Computed values

Crystal & Symmetry & Case & Functional & Result \\
\hline
Sc$_2$CuN & P4/nmm, No. 129 & - & DFT-r2SCAN & phonon-limited resistivity along the most conductive direction at 300 K 23.91 micro-ohm cm \\
MoN & P$\bar{6}$m2, No. 187 & spin-orbit: if heavy & DFT-r2SCAN & phonon-limited resistivity along the most conductive direction at 300 K 20.73 micro-ohm cm; resistivity anisotropy ρ$_{max}$/ρ$_{min}$ 4.27; phonon-limited resistivity at 77 K from the Ziman formula (r2SCAN, including any spin-orbit correction) 3.13 micro-ohm cm; phonon-limited TCR at 300 K (r2SCAN, including any SOC correction) 0.411 % per K; r2SCAN Drude scattering time τ of electrons at 300 K, including any SOC correction 4.9 fs; Drude plasma frequency from r2SCAN, SOC-corrected where applicable 5.98 eV \\